Simulation summary

| Crystal | Symmetry | Method | Result |
|---|---|---|---|
| AsGaAlP3 | Imm2 | PET-MAD-S 1.6 (machine-learned potential) | unit cell volume 262.5 Å³; number of atoms in the cell 12 |
| Ga2Al2As3Sb | C2 | HISS | unit-cell volume 383.7 Å³; number of formula units Z 2 |